DFT results

strained cells' levels (r2SCAN, without spin-orbit coupling) predicts that cubic CdGa₁₂K₄P₄Sb₆ (I4̄3m) (temperature: 900, bands: hse06, carriers: electrons, doping: 19) has a CBM deformation potential E_def of 1.5 eV. EAM (force field) gives NiCu6 (R-3) a bulk elastic modulus of 136 GPa. r2SCAN with HSE06 band edges gives an iodine-for-selenium substitution (ISe) in monoclinic AuCuSe₄ (P2₁/m) (Wyckoff position 2e (0.65, 0.25, 0.07), at the chemical potential limit most favorable to the defect) (remark: further charges may be stable) a formation energy (charge +1, Fermi level at VBM) of 1.33 eV and a formation energy (charge 0, Fermi level at VBM) of 1.79 eV. SevenNet-0 (machine-learned potential) predicts that monoclinic Al₃GaS₆ (Cm) has an isotropic aggregate VS of 2.596 km/s and a Debye temperature ΘD from the average sound velocity of 294.1 K. HSE06 predicts that rhombohedral BaCuGaPd (R3m) (remark: without LO-TO splitting) has an ω_max(Γ) of 190 cm⁻¹. r2SCAN+U predicts that monoclinic CaO₆SbW (C2/c) has a calculated Eg^dir of 1.74 eV and a calculated band-gap energy (incl. SOC) of 1.50 eV. HSE06 predicts that CaNiSiO4·H2O (Cc) has a calculated Eg^dir of 4.63 eV. r2SCAN+rVV10 predicts that monoclinic Cs₃PaSc₂Se₆ (C2/m) has a calculated band-gap energy (incl. SOC) of 0.00 eV. r2SCAN+rVV10 predicts that hexagonal AgCaSb (P6₃/mmc) has an average Bader charge of Ca of 1.44 e, an average Bader charge of Ag of -0.40 e and an average Bader charge of Sb of -1.04 e. r2SCAN with HSE06 band edges gives a samarium-for-lanthanum substitution (SmLa) in rhombohedral AlLaO₃ (R3̄c) (growth conditions giving the lowest defect formation energy) a formation energy (charge 0, Fermi level at VBM) of 0.21 eV. r²SCAN gives monoclinic Ca₄CmO(BO₃)₃ (Cm) an E_hull of 0.0 meV atom⁻¹, a cohesive energy of 6.47 eV/atom, a theoretical density of 4.37 g/cc, a M_tot of 0.00 μB per formula unit and an E_form (SOC) of -3.181 eV/atom. r2SCAN+rVV10 shifted to the HSE06 gap predicts that monoclinic Be₂Cl₆KRb (C2/c) has a refractive index at 589 nm at 25° to the c axis of 1.55, a refractive index nb at 589 nm of 1.59 and a principal refractive index at 589 nm (46° from a) of 1.60.